compound  symmetry  theory  r2SCAN+rVV10 work of adhesion Wad with Mg(0001) [J/m2]  Mg(0001) interface energy σ_int from r2SCAN+rVV10 [J/m2]  r2SCAN+rVV10 wetting ratio with Mg(0001)
Mg2HfN2  P-3m1  r2SCAN+rVV10  1.79  0.11  1.26